1. rock-salt NbC in Fm-3m: r2SCAN, quasi-harmonic to first order, at constant pressure heat capacity at constant pressure at room temperature (r2SCAN) 38.4 J/(mol K) [lab value: heat capacity = 36.23 J/(mol K) (single crystal, 298 K)]
2. o-CsCu5S3: r2SCAN, quasi-harmonic to first order, at constant pressure, with the electrons' part, if any heat capacity at constant pressure at room temperature (r2SCAN) 221.4 J/(mol K)
3. Ti3Mo2Si3C in P63/mcm: r2SCAN, quasi-harmonic to first order, at constant pressure, with the electrons' part, if any heat capacity at constant pressure at room temperature (r2SCAN) 192.6 J/(mol K)
4. Hf4Al3 in P6/mmm: r2SCAN, quasi-harmonic to first order, at constant pressure, with the electrons' part, if any heat capacity at constant pressure at room temperature (r2SCAN) 165.2 J/(mol K)
5. SrVO2(PO4) in P21/c: r2SCAN, quasi-harmonic to first order, at constant pressure, with the electrons' part, if any heat capacity at constant pressure at room temperature (r2SCAN) 154.8 J/(mol K)
6. TcSb in P63/mmc: r2SCAN, quasi-harmonic to first order, at constant pressure heat capacity at constant pressure at room temperature (r2SCAN) 49.2 J/(mol K)
7. LiAuF6 (lithium hexafluoroaurate) in R-3: r2SCAN, quasi-harmonic to first order, at constant pressure, with the electrons' part, if any heat capacity at constant pressure at room temperature (r2SCAN) 169.6 J/(mol K)
8. Tm2Cd2Zn15 in R-3m: r2SCAN, quasi-harmonic to first order, at constant pressure, with the electrons' part, if any heat capacity at constant pressure at room temperature (r2SCAN) 477 J/(mol K)
9. Ag3SO4 in Fm-3m: r2SCAN+D4, quasi-harmonic to first order, at constant pressure heat capacity at constant pressure at room temperature (r2SCAN) 155.2 J/(mol K)
10. Zn2VO3(IO4) in Pc: r2SCAN, quasi-harmonic to first order, at constant pressure, with the electrons' part, if any heat capacity at constant pressure at room temperature (r2SCAN) 211 J/(mol K)
11. Er3NiSi3 in C2/m: r2SCAN, quasi-harmonic to first order, at constant pressure, with the electrons' part, if any heat capacity at constant pressure at room temperature (r2SCAN) 165.9 J/(mol K)
12. L12 TiPt3: r2SCAN, quasi-harmonic to first order, at constant pressure, with the electrons' part, if any heat capacity at constant pressure at room temperature (r2SCAN) 98.8 J/(mol K)